Within DD-RSH-CAM, the In_Cd defect in Mg6CdZnO8 (P4/mmm) (remark: further charges may be stable) is found to have a (+/0) CTL above the VBM of 4.57 eV and a (+/0) CTL below the CBM of 0.02 eV. Within r2SCAN+rVV10 with HSE06 band edges, the Er_Ba defect in Ba2GaGeN (P2_1/m) (site 2e at 0.2 0.25 0.96) (remark: 4f levels left out) is found to have a (+/0) CTL above the VBM of 0.37 eV and a (+/0) CTL below the CBM of 0.01 eV. Within HSE06, C on Al's site next to a vacancy of Al in α-Al2O3 (R-3c) is found to have a (0/-) CTL above the VBM of 1.42 eV, a (0/-) CTL below the CBM of 6.69 eV, a (-/2-) CTL above the VBM of 1.71 eV and a (-/2-) CTL below the CBM of 6.39 eV. The Mg_Cu defect in AgCu2NbSe4 (P-42m) was studied in r2SCAN+rVV10 with HSE06 band edges (remark: further charges may be stable), where its (+/0) CTL above the VBM equals 1.38 eV and its (+/0) CTL below the CBM equals 0.64 eV. Within r2SCAN with HSE06 band edges, As on Hf's site in monoclinic HfO2 (P21/c) is found to have a (+/-) CTL above the VBM of 2.16 eV and a (+/-) CTL below the CBM of 3.53 eV. Within r2SCAN with HSE06 band edges, the K_Ba defect in Ba3ZnPtO6 (R-3c) (remark: further charges may be stable) is found to have a (0/-) CTL above the VBM of 0.63 eV and a (0/-) CTL below the CBM of 3.68 eV. The Zn_Mg defect in CsMgH3 (R-3m) (site 3b at 0 0 0.5) was studied in HSE06, where its (2+/0) CTL above the VBM equals 1.79 eV and its (2+/0) CTL below the CBM equals 1.89 eV. The Si_Zn defect in Ag2ZnSiSe4 (I-4) was studied in HSE06, where its (2+/0) CTL above the VBM equals 1.24 eV and its (2+/0) CTL below the CBM equals 0.74 eV. Within r2SCAN+rVV10 with HSE06 band edges, Mn on Te's site in Te2SeO7 (Pmn21) (remark: further charges may be stable) is found to have a (0/-) CTL above the VBM of 1.95 eV, a (0/-) CTL below the CBM of 2.60 eV, a (-/2-) CTL above the VBM of 2.43 eV, a (-/2-) CTL below the CBM of 2.12 eV, a (2-/3-) CTL above the VBM of 3.23 eV and a (2-/3-) CTL below the CBM of 1.32 eV. Within HSE06, the Si_i defect in MgSiP2 (Pna2_1) is found to have a (2+/+) CTL above the VBM of 1.42 eV, a (2+/+) CTL below the CBM of 1.12 eV, a (-/2-) CTL above the VBM of 2.20 eV and a (-/2-) CTL below the CBM of 0.34 eV. Within r2SCAN with HSE06 band edges, the V_Sn defect in Cu2MgSnS4 (I-42m) is found to have a (-/2-) CTL above the VBM of 1.35 eV and a (-/2-) CTL below the CBM of 0.13 eV. The Sc_Ca defect in CaSc2S4 (Pnma) was studied in DD-RSH-CAM, where its (+/0) CTL above the VBM equals 2.37 eV and its (+/0) CTL below the CBM equals 0.30 eV.